Computed values

Ba on Rb's site in RbAg3S2 (C2/m) (in the growth that favours it most) was studied in r²SCAN with HSE06 band edges, where its ΔH$_{f}$ (E$_{F}$ = E$_{VBM}$ + E$_{g}$/2) equals 0.51 eV.